crystal  space group  method  result
KInHfTe₃  P2₁/m  r2SCAN+rVV10  unit cell volume (Z = 2) 400.8 Å³; volume per atom 33.40 Å³
Heusler LiNi₂Sn  -  PET-OMat-S (machine-learned potential)  conventional cell volume 214.9 Å³; number of atoms in the cell 16; volume per atom 13.43 Å³
HfTiRuCo  P4mm  r²SCAN  unit cell volume (Z = 1) 59.49 Å³; volume per atom 14.87 Å³
FeCo₅Ga₄  P4/mmm  PET-OMat-S (machine-learned potential)  unit cell volume (Z = 1) 119.1 Å³; volume per atom 11.91 Å³